Calculated properties

crystal, space group, system, functional, result
tetragonal CsPb2Cl5, I4/mcm, "(001)-oriented surface, top layer a half-occupied layer of Cs, then 2 Cl, from the bulk band edges", DFT-HSE06, CBM depth below vacuum 1.14 eV
hexagonal Ti6IrAs2, P-62m, -, DFT-r2SCAN, shear modulus of elasticity 74.3 GPa; Young's modulus (Y) 190 GPa; ν 0.28; crystallographic density D_x 7.17 g/cm^3; incompressibility K 142 GPa; universal anisotropy 0.31